DFT results

Fe₃Si₄ (C2/m, no. 12), (010) facet, 5.4 Å thin film | PBEsol+DMFT | Sommerfeld coefficient γ 95.69 mJ/(mol K²)